First-principles data

RuWO<sub>6</sub> [C2/m, No. 12]
functional: r²SCAN+rVV10
conventional cell volume: 561.9 Å³
number of formula units Z: 4

padmaite (BiPdSe)
functional: r²SCAN+rVV10
conventional cell volume: 270.7 Å³
number of formula units Z: 4

rock-salt YN [Fm-3m]
functional: PET-OMat-S (machine-learned potential)
conventional cell volume (Z = 4): 117.9 Å³

Cs2GeTe2 [Ibam]
functional: r2SCAN meta-GGA
conventional cell volume: 944.4 Å³
number of atoms in the cell: 20

Cu<sub>2</sub>Ag<sub>7</sub> [P-31m, No. 162]
functional: DFT (PBEsol)
conventional cell volume: 140.2 Å³
number of formula units Z: 1

MnWO3F3 [P1]
functional: r²SCAN+U
conventional cell volume: 104.8 Å³
number of formula units Z: 1

Cs8Te3 [Pmmm]
functional: r2SCAN meta-GGA
conventional cell volume: 750.9 Å³
number of atoms in the cell: 11

Ga3Al2P4As [R3m]
functional: DFT (PBEsol)
conventional cell volume (hexagonal axes): 621.6 Å³
number of atoms in the cell: 30

BaAl<sub>2</sub>O<sub>4</sub> (barium aluminate) [P6<sub>3</sub>22, No. 182]
functional: r2SCAN meta-GGA
conventional cell volume: 208.5 Å³
number of formula units Z: 2

Zn11Se10Cl2 [P-4m2]
functional: r²SCAN+rVV10
conventional cell volume: 519.8 Å³
number of formula units Z: 1

ScZrTe<sub>4</sub>Br [Pmm2, No. 25]
functional: r²SCAN+rVV10
conventional cell volume: 225.2 Å³
number of formula units Z: 1

BaMgCoF<sub>7</sub> [P2<sub>1</sub>/c, No. 14]
functional: r²SCAN+U
conventional cell volume (40 atoms): 514.8 Å³
volume per atom: 12.87 Å³

β-gallium nitride
functional: PET-MAD-S 1.6 (machine-learned potential)
conventional cell volume (Z = 4): 90.95 Å³

Ta2S5 [Pbam]
functional: r2SCAN meta-GGA
conventional cell volume (14 atoms): 369.9 Å³

Mg<sub>7</sub>PbS<sub>4</sub>Se<sub>2</sub>Te<sub>2</sub> [I4mm, No. 107]
functional: DFT (PBEsol)
conventional cell volume: 686.3 Å³
number of atoms in the cell: 32

Ba<sub>2</sub>Zn<sub>2</sub>SiAl [P-6m2, No. 187]
functional: PBEsol+D3
conventional cell volume (Z = 1): 160.0 Å³
volume per atom: 26.67 Å³